Simulation summary

PBEsol, with the gap widened to HSE06's gives chalcopyrite BeGeAs2 an electronic permittivity with the gap widened to HSE06's of 11.0 and a static permittivity with the gap widened to HSE06's of 12.1.